First-principles data

AuGa (Pnma)
functional: r2SCAN
EFG V_zz (Ga): -3.89 ×10²¹ V/m²
EFG asymmetry (Ga): 0.04
unsigned quadrupole coupling constant (QCC) of Ga: 16.1 MHz
highest-frequency Ga NQR line: 8.05 MHz

CeNi(BO3)2 (R-3)
functional: r2SCAN+U
maximum integrated spin magnetization within an atomic sphere: 1.72 μB

Sr3Al2Ge4 (C2/m), holes in the valence band
functional: r2SCAN with spin–orbit coupling
remark: The undoped crystal's own electrons and holes change the coefficient by 10 μV/K or more up to 10¹⁹ per cm³ at 300 K, up to 10²⁰ at 600 K and up to 10²⁰ at 900 K, and the second set's often at heavier doping and lower temperature too. Those values, of which some even have their sign reversed, hang on the overlap, and on giving electrons and holes the same relaxation time. r2SCAN can close a real gap. HSE06 gives these bands no gap
(PF/τ)_max (900 K, abs(S) ≥ 100 μV/K): 29 ×10¹⁰ W/(m K² s)

Mg3AsClI2 (Pm)
functional: PBEsol
total (electronic + ionic) dielectric constant: 7.3

ZrSn2 (Fddd), Zr 3d5/2
functional: HSE06
binding energy relative to the Fermi level: 178.28 eV

BaMgZnAl2 (Imm2)
functional: r2SCAN
remark: metallic, and in good metals electrons carry most of the heat
K/μ: 1.35
longitudinal speed of sound: 4.92 km/s
v_t: 3.01 km/s
average elastic wave velocity v_m: 3.32 km/s
Debye temperature (Θ_D): 340 K
κ_min: 0.72 W/(m K)

Ba2CrN3 (P-1)
functional: r2SCAN
calculated minimum vertical gap between the valence and conduction bands: 0.80 eV

burpalite (Na2CaZrSi2O7F2), point defect Al_Si, 4e site (0.35, 0.62, 0.83)
functional: r2SCAN with HSE06 band edges
remark: further charges may be stable
zero-phonon line for electron capture in charge state 0: 4.93 eV
structural relaxation energy after a defect of charge 0 captures an electron: 1.57 eV
mean phonon energy ħω for electron capture at q = 0: 72 meV
lower bound on the Huang–Rhys factor S for electron capture in charge state 0: 21.8
classical electron capture barrier for charge state 0: 1.79 eV
luminescence peak if a centre of charge 0 captures an electron radiatively: 3.35 eV

UCrGa2 (P21/m)
functional: r2SCAN
EFG V_zz (Cr): 5.76 ×10²¹ V/m²
EFG asymmetry (Cr): 0.15
unsigned quadrupole coupling constant (QCC) of Cr: 20.9 MHz
highest-frequency Cr NQR line: 10.5 MHz
EFG V_zz (Ga): -3.67 ×10²¹ V/m²
EFG asymmetry (Ga): 0.62

Ti4Co3Pd (R-3m)
functional: r2SCAN
μ_0M_s: 0.23 T
spin polarization at the Fermi level: -10 %

ZrSiO4 (I41/amd)
functional: r2SCAN
E_ST (electron): 0.57 eV

Zn2TeSe (P-4m2), point defect Li_Zn, under the most favorable growth conditions for the defect
functional: r2SCAN+rVV10 with HSE06 band edges
formation energy at the VBM for charge state 0: 0.99 eV
formation energy at the VBM for charge state -1: 1.06 eV

wurtz-stannite Cu2CdSiS4(010) covered by A15 Nb3Te(111)
functional: r2SCAN+rVV10
remark: this method failed a lab check: work of separation
work of separation: 2.26 J m-2

BaCdGeSe4 (Ama2)
functional: r2SCAN with spin–orbit coupling
spin splitting ΔE_VB: 0.00 meV
spin splitting Δ_CB: 0.00 meV

Mg2TiGa (P4/mmm), point defect Sc_Ti, 1/8 substitution
functional: r2SCAN
density of electronic states g(E) within roughly 0.4 eV on either side of the Fermi level: 0.515 states/eV per atom

NbCoMo4 (Cmm2), +2.4% biaxial strain parallel to (001), zero out-of-plane strain
functional: PET-MAD-S 1.6 (machine-learned potential)
lowest zone-center optical phonon frequency (negative if imaginary): 51.67 1/cm

Li2InGaO4 (I-4), at 3 GPa
functional: HSE06+BSE
refractive index n at 589 nm with electron-hole interaction: 1.973

CsKTcF6 (P-31c)
functional: r2SCAN
μ_0M_s: 0.17 T

TlPTeO5 (P-1)
functional: r2SCAN
Bader volume averaged over Tl sites: 31.4 Å³
Bader volume averaged over P sites: 2.9 Å³
Bader volume averaged over Te sites: 19.3 Å³
Bader volume averaged over O sites: 15.6 Å³

PbBi2O6 (P-31m)
functional: MACE-MPA-0 (machine-learned potential)
remark: without LO-TO splitting
highest optical phonon frequency at Γ: 557 1/cm

GaPaBr6 (C2/m)
functional: r2SCAN+rVV10
Pa–Br nearest-neighbor distance: 2.70 Å
Ga–Br nearest-neighbor distance: 3.02 Å

Co2O (Pnnm), in the unit cell of Co2N
functional: r2SCAN
magnetization M: 1.36 μB per atom

Ta3NbGe2C2 (P3m1)
functional: r2SCAN
Ta 5d PDOS per atom integrated over occupied states: 3.9
barycentre of the filled part of the Ta 5d band referenced to the Fermi energy: -3.74 eV
Nb 4d PDOS per atom integrated over occupied states: 4.2
barycentre of the filled part of the Nb 4d band referenced to the Fermi energy: -3.45 eV
Ge 4s PDOS per atom integrated over occupied states: 1.4
barycentre of the filled part of the Ge 4s band referenced to the Fermi energy: -9.24 eV

KNaCa2I2Br4 (Amm2)
functional: r2SCAN
total (electronic + ionic) dielectric constant: 8.0

La2CF (R-3m)
functional: r2SCAN
average interband ε₂ between 800 and 2500 nm: 4.4

X1-La2SiO5(100) covered by orthorhombic iron diselenide (010)
functional: r2SCAN+rVV10
work of separation: 0.459 J m-2
shortest nearest-neighbor distance across the interface: 3.05 Å
interface dipole: 0.802 eV

NaNdOsH6 (F-43m), spin-restricted
functional: r2SCAN
volume per atom: 10.4 Å³/atom

tantalum disilicide/germanium(001) Schottky contact
functional: r2SCAN
interface energy E_int: 1.58 J m-2

Ni4TiGeO8 (F-43m), calculated at 600 K
functional: r2SCAN+U
heat-carrier mean free path (median): 50 nm
κ-weighted median phonon speed: 3.7 km/s
median phonon lifetime (heat-carrying modes): 12 ps

ScMnGe (P-62m)
functional: r2SCAN
maximum integrated spin magnetization within an atomic sphere: 3.55 μB

LiIrBi2O6 (R3)
functional: MACE-MPA-0 (machine-learned potential)
volume per atom: 13.3 Å³/atom

chalcostibite CuSbS2 (Pnma)
functional: PBE
remark: the highest of several in any direction
longitudinal-optical (LO) phonon frequency at the Brillouin zone center: 323 1/cm